{"compound": "KAg2SbS4", "space_group": "I-42m, No. 121", "method": "revPBE+D3", "volume of the conventional unit cell [Å³]": 382.1, "number of atoms in the cell": 16}